Computed values

Crystal  Space group  System  Functional  Remark  ΔEf [eV atom⁻¹]
GaTi₂C MAX phase  -  -  r2SCAN  -  -0.85
Bi₆Ba₄Se₁₃  P2₁/m  -  r2SCAN+rVV10  -  -1.16
La2Al7  P-3m1  -  r2SCAN  -  -0.40
PuSrNa₂S₄  P2/m  -  r2SCAN  -  -1.85
NbTiC  P3̄m1  2/2 superlattice  MS-B86bl  doubtful: it includes the strain energy of another functional's geometry  -0.60
CuTlF₂  P2₁/m  -  r2SCAN+rVV10  -  -1.54
AgCa₂Ba  Cmcm  -  r2SCAN  -  -0.14
Pt₂TiS₃Se₃  Cm  -  rVV10  -  -0.65
BeRe₂B₃  P3m1  -  r2SCAN  -  -0.26
Np₃CdRb₄O₁₂  Im3̄m  -  r2SCAN  -  -2.67
CuSrAsF₇  P1̄  -  r2SCAN+rVV10  -  -2.73
ScK₃Ge₂O₇  P6₃/mmc  -  r2SCAN  -  -2.32